Computed values

With r²SCAN+rVV10, we obtain for Br₆K₂PbSn [P4/mmm, No. 123] a conventional cell volume of 394.9 Å³ and a number of formula units Z of 1.
With PBEsol, we obtain for Cu₃RhSc₂Si₄ [C222, No. 21] a conventional cell volume of 290.7 Å³, a number of formula units Z of 2 and a volume per atom of 14.54 Å³.
With PBEsol, we obtain for FeNiP [P-62m, No. 189] a conventional cell volume (9 atoms) of 94.97 Å³.
With r2SCAN, we obtain for BaZnMnN2 [P4/nmm] a conventional cell volume (10 atoms) of 145.9 Å³.
Calculations on LaPd2SbAs [P4/nmm] with PBEsol yield a conventional cell volume (Z = 2) of 207.0 Å³ and a volume per atom of 20.70 Å³.
Calculations on AuCa₂Cu [Fm-3m, No. 225] with vdW-DF-cx yield a conventional cell volume of 356.1 Å³, a number of formula units Z of 4 and a volume per atom of 22.26 Å³.
With PBEsol, we obtain for O₃SiSn [R3m, No. 160] a conventional cell volume (hexagonal axes) of 149.3 Å³, a number of atoms in the cell of 15 and a volume per atom of 9.957 Å³.
With r²SCAN+rVV10, we obtain for Sc4GaN5 [C2/m] a conventional cell volume of 219.0 Å³ and a number of formula units Z of 2.